With r²SCAN, we obtain for AuPd2Mg6 (space group P42/mnm) a shear modulus of 30.4 GPa, a Young's modulus of 79.5 GPa, a Poisson coefficient of 0.31, a theoretical density of 5.69 g/cm3, a bulk modulus under hydrostatic loading of 68.9 GPa and an elastic anisotropy index Aᵁ of 0.81.
With r²SCAN, we obtain for BiRhDy (space group P-62m) a shear modulus of 44 GPa and a Young's modulus of 116 GPa.
Calculations on Fe5SbP6O24 (space group P1) with r2SCAN+U yield a shear modulus of 44.7 GPa, a Young's modulus of 121 GPa, a Poisson coefficient of 0.36, a theoretical density of 3.64 g/cm3, a bulk modulus under hydrostatic loading of 139 GPa and an elastic anisotropy index Aᵁ of 1.0.
With r²SCAN, we obtain for Ru2NbTa3 (space group Cmmm) a shear modulus of 109 GPa, a Young's modulus of 285 GPa, a Poisson coefficient of 0.31, a theoretical density of 14.2 g/cm3, a bulk modulus under hydrostatic loading of 245 GPa and an elastic anisotropy index Aᵁ of 0.23.
Calculations on Ba4Ag4Si2Te9 (space group Pbam) with r2SCAN+rVV10 yield a shear modulus of 20 GPa and a Young's modulus of 51 GPa.
Calculations on Al8FeMo2 (space group C2/m) with r²SCAN yield a shear modulus of 97 GPa and a Young's modulus of 237 GPa.
Calculations on AuSr2Si3 (space group Pmma) with r²SCAN yield a shear modulus of 53 GPa and a Young's modulus of 126 GPa.
Calculations on Sc5Ge2Te2 (space group Cmce) with r²SCAN yield a shear modulus of 44.7 GPa, a Young's modulus of 111 GPa, a Poisson coefficient of 0.24, a theoretical density of 5.25 g/cm3, a bulk modulus under hydrostatic loading of 71.1 GPa and an elastic anisotropy index Aᵁ of 0.18.
Calculations on InSr11Sb9 (space group Iba2) with r2SCAN+rVV10 yield a shear modulus of 23.8 GPa, a Young's modulus of 58.4 GPa, a Poisson coefficient of 0.22, a theoretical density of 5.04 g/cm3, a bulk modulus under hydrostatic loading of 35.1 GPa and an elastic anisotropy index Aᵁ of 0.10. Measurements on it find a density of 5.086 g/cm³ (orthorhombic, 120 K, X-ray density).
With r²SCAN, we obtain for Hg5Ac2 (space group Cmcm) a shear modulus of 11 GPa and a Young's modulus of 30 GPa.
Calculations on Bi2Ga2Y5 (space group Cmce) with r²SCAN yield a shear modulus of 35 GPa and a Young's modulus of 89 GPa.
Calculations on MgAg2GeS4 (space group Pc) with r²SCAN yield a shear modulus of 16 GPa and a Young's modulus of 45 GPa.